[r²SCAN] BaNd2Sc2O7 (P42/mnm): average Ba vibrational frequency ωav = 101 cm⁻¹, average Nd vibrational frequency ωav = 141 cm⁻¹, average Sc vibrational frequency ωav = 306 cm⁻¹, average O vibrational frequency ωav = 374 cm⁻¹
[r2SCAN+rVV10] Li2CeBr6 (#162): average Li vibrational frequency ωav = 213 cm⁻¹, average Ce vibrational frequency ωav = 130 cm⁻¹, average Br vibrational frequency ωav = 96 cm⁻¹